We ran DFT-PBEsol on PdNiInSn (space group P4mm, tetragonal) and found that its cell volume V is 69.01 Å³ and its number of formula units Z is 1.
When Hf4BP3 (space group Pm-3m, cubic) is calculated with AM05, the cell volume V is 131.9 Å³ and the number of formula units Z is 1.
When HfRhBi (space group F-43m) is calculated with DFT (LDA), the cell volume V is 247.7 Å³ and the number of atoms in the cell is 12.
When La3Pt8In (space group R3m, rhombohedral) is calculated with DFT-r2SCAN, the cell volume V (hexagonal axes) is 704.9 Å³ and the number of formula units Z is 3.
When CuNiVO4 (space group Cmcm) is calculated with r2SCAN+U, the cell volume V (Z = 4) is 300.7 Å³.
We ran DFT-PBE on Sc6GaN7 (space group Immm, orthorhombic) and found that its cell volume V (Z = 2) is 316.9 Å³.
We ran DFT-r2SCAN on bcc Au and found that its cell volume V (2 atoms) is 35.10 Å³.
We ran PET-OMat-S (machine-learned potential) on TaWSi4 (space group Cmmm, orthorhombic) and found that its cell volume V is 170.5 Å³ and its number of formula units Z is 2.